{"formula": "Sr4TeS3", "sg": "R-3m", "xc": "HSE", "electronic dielectric constant": 4.56, "index of refraction": 2.14, "birefringence δ": 0.020, "normal-incidence reflectivity from ε∞": 0.131, "clamped-ion polarisability [Å³ per formula unit]": 30.5}
{"formula": "wurtz-stannite Cu₂MgSiS₄", "lab value": "density = 3.392 g/cm³ (orthorhombic, from X-ray cell)", "xc": "r²SCAN", "volumetric mass density [g cm⁻³]": 3.43, "energy above the convex hull of competing phases [meV atom⁻¹]": 2, "atomization energy per atom [eV atom⁻¹]": 4.09}
{"formula": "RbSnVBr₆", "sg": "P312", "xc": "r²SCAN+U+rVV10", "effective mass of electrons in the (001) plane [mₑ]": 33}
{"formula": "HfZrTi", "sg": "P6₃/mmc", "xc": "r²SCAN", "bulk modulus (K) [GPa]": 92.3}
{"formula": "CaPtCuGe₂", "sg": "I4̄m2", "xc": "r²SCAN", "real part of the dielectric function at 633 nm": -2.8, "imaginary part of the dielectric function at 633 nm": 9.3}
{"formula": "Sc₂Zr₅In", "sg": "Amm2", "xc": "r²SCAN", "ωp [eV]": 2.05, "root-mean-square Fermi velocity [×10⁵ m/s]": 1.72, "bulk resistivity × electron mean free path [×10⁻¹⁶ Ω m²]": 22.2, "minimum plasma frequency [eV]": 2.01, "maximum plasma frequency [eV]": 2.10, "ρ0λ along the best axis [×10⁻¹⁶ Ω m²]": 20.9}
{"formula": "VIn₃Ga", "sg": "R3̄m", "xc": "GGA-PBEsol", "net spin moment [Bohr magnetons per atom]": 0.2}
{"formula": "tungstia", "sg": "P4̄2₁m", "case": "-1.6% strain applied along the [001] axis", "xc": "LAK", "remark": "doubtful", "directional harmonic mean hole mass ⟨1/mh*⟩⁻¹ [mₑ]": 1.712}
{"formula": "HoPS4", "sg": "I41/acd", "xc": "r²SCAN", "maximum phonon frequency [cm-1]": 605, "highest LO phonon frequency at Γ [cm-1]": 605, "first moment of the normalized phonon density of states [cm-1]": 251, "Debye temperature θD from the average phonon frequency [K]": 481, "maximum phonon gap [cm-1]": 122, "zero-point energy [meV atom⁻¹]": 46.6}
{"formula": "LiNd2IrO6", "sg": "P21/c", "xc": "r²SCAN", "remark": "4f levels left out", "formation energy relative to the convex hull [meV atom⁻¹]": 0.0, "volumetric mass density [g cm⁻³]": 8.05, "net magnetic moment excluding 4f moments [μB per formula unit]": 0.00, "SOC-corrected formation energy [eV atom⁻¹]": -2.536}
{"formula": "Ba₆Bi₂PN", "sg": "P2₁/c", "xc": "r²SCAN+rVV10", "elastic stiffness C46 [GPa]": 1.9}
{"formula": "ZrTi4Zn", "sg": "P4/mmm", "xc": "r²SCAN", "elastic stiffness C11 [GPa]": 184, "elastic stiffness C12 [GPa]": 48.0, "elastic stiffness C13 [GPa]": 99.1, "elastic stiffness C33 [GPa]": 133, "elastic stiffness C44 [GPa]": 70.3, "elastic stiffness C66 [GPa]": 21.5}
{"formula": "AgZnAl", "sg": "P3m1", "xc": "r²SCAN", "R(450 nm) [%]": 81, "R(550 nm) [%]": 79, "R(633 nm) [%]": 80, "R(650 nm) [%]": 80}
{"formula": "half-Heusler TiPtGe", "sg": "F-43m", "xc": "WC", "computed band gap [eV]": 0.9}
{"formula": "La₂Pd₄Sb₃As", "sg": "P4̄m2", "xc": "r²SCAN", "ωp [eV]": 3.74, "root-mean-square Fermi velocity [×10⁵ m/s]": 6.19, "bulk resistivity × electron mean free path [×10⁻¹⁶ Ω m²]": 22.8, "minimum plasma frequency [eV]": 2.57, "maximum plasma frequency [eV]": 4.21, "ρ0λ along the best axis [×10⁻¹⁶ Ω m²]": 18.0}
{"formula": "La₂YSb₃", "sg": "Immm", "xc": "r²SCAN+rVV10", "La-5d N(EF) per eV per La atom": 0.095, "La-4f N(EF) per eV per La atom": 0.024, "Y-4d N(EF) per eV per Y atom": 0.079, "Sb-5s N(EF) per eV per Sb atom": 0.00, "Sb-5p N(EF) per eV per Sb atom": 0.078}